Computed values

## Al4 As2 P1 Sb1 in Amm2
GFN1-xTB (tight binding) results
unit cell volume: 715.0 Å³
number of formula units Z: 4

## Ga4 Li1 Yb1 in P-6m2
DFT (r2SCAN) results
unit cell volume: 110.3 Å³
number of atoms in the cell: 6

## C1 Mn7 in Cmcm
DFT (r2SCAN) results
unit cell volume (Z = 4): 422.7 Å³

## half-Heusler TiNiSn in F-43m
revPBE+D3 results
unit cell volume (12 atoms): 200.3 Å³